Calculated properties

## H9RaRe (P6_3/mmc)
r2SCAN shifted to the HSE06 gap results
onset of direct absorption at 1 per μm: 5.72 eV
calculated onset above band gap: 0.41 eV
onset of direct absorption at 10 per μm: 6.12 eV
direct absorption at 589 nm: 0.00 per μm
efficiency of an ideal solar cell 0.5 μm thick by direct absorption: 0.0 %

## F3MoO2Rb (Imma)
r2SCAN shifted to the HSE06 gap results
onset of direct absorption at 1 per μm: 5.50 eV
calculated onset above band gap: 0.35 eV
onset of direct absorption at 10 per μm: 5.56 eV
direct absorption at 589 nm: 0.00 per μm
efficiency of an ideal solar cell 0.5 μm thick by direct absorption: 0.0 %

## Cl6HoK2Li (P2_1/c)
r2SCAN+rVV10 shifted to the HSE06 gap results
remark: 4f levels left out
onset of direct absorption at 1 per μm: 6.92 eV
calculated onset above band gap: 0.04 eV
onset of direct absorption at 10 per μm: 7.00 eV
direct absorption at 589 nm: 0.00 per μm
efficiency of an ideal solar cell 0.5 μm thick by direct absorption: 0.0 %

## C14H12N2O5S (P2_1)
r2SCAN+rVV10 shifted to the HSE06 gap results
onset of direct absorption at 1 per μm: 3.35 eV
calculated onset above band gap: 0.00 eV
onset of direct absorption at 10 per μm: 4.01 eV
direct absorption at 589 nm: 0.00 per μm
efficiency of an ideal solar cell 0.5 μm thick by direct absorption: 1.3 %

## CaF6NaSc (P4_2nm)
r2SCAN shifted to the HSE06 gap results
onset of direct absorption at 1 per μm: 9.46 eV
calculated onset above band gap: 0.21 eV
onset of direct absorption at 10 per μm: 9.64 eV
direct absorption at 589 nm: 0.00 per μm
efficiency of an ideal solar cell 0.5 μm thick by direct absorption: 0.0 %

## C16H10CdN4O4S2 (P-1)
r2SCAN+rVV10 shifted to the HSE06 gap results
onset of direct absorption at 1 per μm: 3.75 eV
calculated onset above band gap: 0.06 eV
onset of direct absorption at 10 per μm: 4.01 eV
direct absorption at 589 nm: 0.00 per μm
efficiency of an ideal solar cell 0.5 μm thick by direct absorption: 0.4 %

## AtCs2NiO6 (C2/m)
r2SCAN+U shifted to the HSE06 gap results
onset of direct absorption at 1 per μm: 3.20 eV
calculated onset above band gap: 0.44 eV
onset of direct absorption at 10 per μm: 3.64 eV
direct absorption at 589 nm: 0.00 per μm
efficiency of an ideal solar cell 0.5 μm thick by direct absorption: 3.0 %

## HfO6SnSr2 (P2_1/c)
r2SCAN shifted to the HSE06 gap results
onset of direct absorption at 1 per μm: 6.26 eV
calculated onset above band gap: 0.30 eV
onset of direct absorption at 10 per μm: 6.69 eV
direct absorption at 589 nm: 0.00 per μm
efficiency of an ideal solar cell 0.5 μm thick by direct absorption: 0.0 %

## BaTm2CoO5 (Pnma)
r2SCAN+U shifted to the HSE06 gap results
remark: 4f levels left out
onset of direct absorption at 1 per μm: 4.03 eV
calculated onset above band gap: 0.13 eV
onset of direct absorption at 10 per μm: 5.30 eV
direct absorption at 589 nm: 0.00 per μm
efficiency of an ideal solar cell 0.5 μm thick by direct absorption: 0.0 %

## CrPO4·H2O (C2/c)
r2SCAN+U shifted to the HSE06 gap results
onset of direct absorption at 1 per μm: 4.83 eV
calculated onset above band gap: 0.80 eV
onset of direct absorption at 10 per μm: 5.85 eV
direct absorption at 589 nm: 0.00 per μm
efficiency of an ideal solar cell 0.5 μm thick by direct absorption: 0.0 %

## BiC2KO6 (C2/c)
r2SCAN shifted to the HSE06 gap with spin–orbit coupling results
onset of direct absorption at 1 per μm: 4.82 eV
calculated onset above band gap: 0.08 eV
onset of direct absorption at 10 per μm: 4.89 eV
direct absorption at 589 nm: 0.00 per μm
efficiency of an ideal solar cell 0.5 μm thick by direct absorption: 0.0 %

## C2CsFeO6 (R-3)
r2SCAN+U shifted to the HSE06 gap results
onset of direct absorption at 1 per μm: 3.61 eV
calculated onset above band gap: 0.09 eV
onset of direct absorption at 10 per μm: 3.73 eV
direct absorption at 589 nm: 0.00 per μm
efficiency of an ideal solar cell 0.5 μm thick by direct absorption: 0.8 %

## Rb2BaSnO4 (I-4)
r2SCAN shifted to the HSE06 gap results
onset of direct absorption at 1 per μm: 4.37 eV
calculated onset above band gap: 0.42 eV
onset of direct absorption at 10 per μm: 4.91 eV
direct absorption at 589 nm: 0.00 per μm
efficiency of an ideal solar cell 0.5 μm thick by direct absorption: 0.0 %

## MgSe4Y2 (Pnma)
r2SCAN+rVV10 shifted to the HSE06 gap results
onset of direct absorption at 1 per μm: 3.39 eV
calculated onset above band gap: 0.47 eV
onset of direct absorption at 10 per μm: 3.72 eV
direct absorption at 589 nm: 0.00 per μm
efficiency of an ideal solar cell 0.5 μm thick by direct absorption: 2.1 %

## SrPb2CrCl8 (P2/m)
r2SCAN+U+rVV10 shifted to the HSE06 gap results
onset of direct absorption at 1 per μm: 4.50 eV
calculated onset above band gap: 1.44 eV
onset of direct absorption at 10 per μm: 4.69 eV
direct absorption at 589 nm: 0.00 per μm
efficiency of an ideal solar cell 0.5 μm thick by direct absorption: 0.0 %

## Na7O6P (Ibam)
r2SCAN shifted to the HSE06 gap results
onset of direct absorption at 1 per μm: 3.12 eV
calculated onset above band gap: 0.15 eV
onset of direct absorption at 10 per μm: 4.75 eV
direct absorption at 589 nm: 0.00 per μm
efficiency of an ideal solar cell 0.5 μm thick by direct absorption: 3.0 %

## scheelite zirconium orthogermanate
r2SCAN shifted to the HSE06 gap results
onset of direct absorption at 1 per μm: 6.03 eV
calculated onset above band gap: 0.25 eV
onset of direct absorption at 10 per μm: 6.14 eV
direct absorption at 589 nm: 0.00 per μm
efficiency of an ideal solar cell 0.5 μm thick by direct absorption: 0.0 %

## Cl2O7Pr2Ta2 (C2/m)
r2SCAN shifted to the HSE06 gap results
remark: 4f levels left out
onset of direct absorption at 1 per μm: 4.79 eV
calculated onset above band gap: 0.13 eV
onset of direct absorption at 10 per μm: 5.53 eV
direct absorption at 589 nm: 0.00 per μm
efficiency of an ideal solar cell 0.5 μm thick by direct absorption: 0.0 %

## Li2BaZrS4 (I-42m)
r2SCAN shifted to the HSE06 gap results
onset of direct absorption at 1 per μm: 3.92 eV
calculated onset above band gap: 0.30 eV
onset of direct absorption at 10 per μm: 4.18 eV
direct absorption at 589 nm: 0.00 per μm
efficiency of an ideal solar cell 0.5 μm thick by direct absorption: 0.1 %

## Nd4O7Se3Si2 (I4_1/amd)
r2SCAN shifted to the HSE06 gap results
remark: 4f levels left out
onset of direct absorption at 1 per μm: 3.39 eV
calculated onset above band gap: 0.13 eV
onset of direct absorption at 10 per μm: 3.74 eV
direct absorption at 589 nm: 0.00 per μm
efficiency of an ideal solar cell 0.5 μm thick by direct absorption: 1.7 %

## RbCoAlCl6 (C2)
r2SCAN+U+rVV10 shifted to the HSE06 gap results
onset of direct absorption at 1 per μm: 4.44 eV
calculated onset above band gap: 0.08 eV
onset of direct absorption at 10 per μm: 5.83 eV
direct absorption at 589 nm: 0.00 per μm
efficiency of an ideal solar cell 0.5 μm thick by direct absorption: 0.0 %

## MnO6Rb2Te (P-31c)
r2SCAN+U shifted to the HSE06 gap results
onset of direct absorption at 1 per μm: 3.89 eV
calculated onset above band gap: 0.02 eV
onset of direct absorption at 10 per μm: 4.12 eV
direct absorption at 589 nm: 0.00 per μm
efficiency of an ideal solar cell 0.5 μm thick by direct absorption: 0.1 %

## RbYGeS4 (P21/m)
r2SCAN+rVV10 shifted to the HSE06 gap results
onset of direct absorption at 1 per μm: 3.68 eV
calculated onset above band gap: 0.54 eV
onset of direct absorption at 10 per μm: 4.24 eV
direct absorption at 589 nm: 0.00 per μm
efficiency of an ideal solar cell 0.5 μm thick by direct absorption: 0.8 %

## H2K3NO3Ti (P-1)
r2SCAN shifted to the HSE06 gap results
onset of direct absorption at 1 per μm: 5.91 eV
calculated onset above band gap: 0.61 eV
onset of direct absorption at 10 per μm: 6.12 eV
direct absorption at 589 nm: 0.00 per μm
efficiency of an ideal solar cell 0.5 μm thick by direct absorption: 0.0 %

## C10H14N2O4Se (P2_1)
r2SCAN+rVV10 shifted to the HSE06 gap results
onset of direct absorption at 1 per μm: 4.09 eV
calculated onset above band gap: 0.06 eV
onset of direct absorption at 10 per μm: 4.56 eV
direct absorption at 589 nm: 0.00 per μm
efficiency of an ideal solar cell 0.5 μm thick by direct absorption: 0.0 %

## C16H26B2N2O8 (P1)
r2SCAN+rVV10 shifted to the HSE06 gap results
onset of direct absorption at 1 per μm: 5.21 eV
calculated onset above band gap: 0.00 eV
onset of direct absorption at 10 per μm: 5.22 eV
direct absorption at 589 nm: 0.00 per μm
efficiency of an ideal solar cell 0.5 μm thick by direct absorption: 0.0 %

## MgO5SiTi (Cc)
r2SCAN shifted to the HSE06 gap results
onset of direct absorption at 1 per μm: 4.83 eV
calculated onset above band gap: 0.10 eV
onset of direct absorption at 10 per μm: 5.00 eV
direct absorption at 589 nm: 0.00 per μm
efficiency of an ideal solar cell 0.5 μm thick by direct absorption: 0.0 %

## C17H12Cl2N2O2Pb (P-1)
r2SCAN+rVV10 shifted to the HSE06 gap results
onset of direct absorption at 1 per μm: 3.96 eV
calculated onset above band gap: 0.43 eV
onset of direct absorption at 10 per μm: 4.18 eV
direct absorption at 589 nm: 0.00 per μm
efficiency of an ideal solar cell 0.5 μm thick by direct absorption: 0.4 %

## Na2U2O7 (C2/m)
r2SCAN shifted to the HSE06 gap results
onset of direct absorption at 1 per μm: 3.86 eV
calculated onset above band gap: 0.23 eV
onset of direct absorption at 10 per μm: 4.28 eV
direct absorption at 589 nm: 0.00 per μm
efficiency of an ideal solar cell 0.5 μm thick by direct absorption: 0.2 %

## NaAgCoBr4 (I-4)
r2SCAN+U+rVV10 shifted to the HSE06 gap results
onset of direct absorption at 1 per μm: 3.68 eV
calculated onset above band gap: 0.10 eV
onset of direct absorption at 10 per μm: 4.38 eV
direct absorption at 589 nm: 0.00 per μm
efficiency of an ideal solar cell 0.5 μm thick by direct absorption: 0.6 %

## FGd4Na5O16Si4 (I-4)
r2SCAN shifted to the HSE06 gap results
onset of direct absorption at 1 per μm: 6.57 eV
calculated onset above band gap: 0.06 eV
onset of direct absorption at 10 per μm: 6.86 eV
direct absorption at 589 nm: 0.00 per μm
efficiency of an ideal solar cell 0.5 μm thick by direct absorption: 0.0 %

## Cl3La5O10Se2 (C2/m)
r2SCAN shifted to the HSE06 gap results
onset of direct absorption at 1 per μm: 5.63 eV
calculated onset above band gap: 0.32 eV
onset of direct absorption at 10 per μm: 5.97 eV
direct absorption at 589 nm: 0.00 per μm
efficiency of an ideal solar cell 0.5 μm thick by direct absorption: 0.0 %